Computed values

We ran r²SCAN on tetragonal Pt4NiCu5 (P4/mmm) (+2% equibiaxial strain in (001)) and found that its net moment is 0.07 μB per atom.
We ran r²SCAN on monoclinic La3FeC4 (C2/m) and found that its net moment is 0.10 μB per atom.
When monoclinic KOsOCl4 (C2/m) (uniaxial strain ε = +1.6% along [010]) is calculated with r²SCAN+D3(BJ) (remark: doubtful: the k-mesh, or the interpolation on it, may be too coarse), the net moment is 0.14 μB per atom.
When monoclinic LaMg2AsS5 (C2) is calculated with r²SCAN+rVV10, the net moment is 0.00 μB per atom.
When orthorhombic Sc2MnCuSi4 (Amm2) is calculated with r²SCAN, the net moment is 0.29 μB per atom.
When monoclinic Cu6Sn5 (C2/c) is calculated with r²SCAN+rVV10, the net moment is 0.00 μB per atom.
When BeP2 (P41212) is calculated with HSE, the net moment is 0.00 μB per atom.
We ran r²SCAN on tetragonal WNi4Pt5 (P4/mmm) and found that its net moment is 0.00 μB per atom.
We ran r²SCAN on tetragonal CsNb2O4 (P4/mmm) and found that its net moment is 0.00 μB per atom.
When tetragonal AgCu2TaS4 (P-42m) is calculated with r²SCAN+rVV10, the net moment is 0.00 μB per atom.
When tetragonal Hf2Ta2Rh (I4/mmm) is calculated with r²SCAN, the net moment is 0.00 μB per atom.
We ran r²SCAN on monoclinic AgGaSiO5 (Pc) (remark: the magnetic order is undecided) and found that its net moment is 0.12 μB per atom.